Calculated properties

Task: estimate the MPB, on r2SCAN with the gap of HSE06 result for GaSiO3 (C2/c).
Answer: minimum wavelength for anomalous GVD in a waveguide 705 nm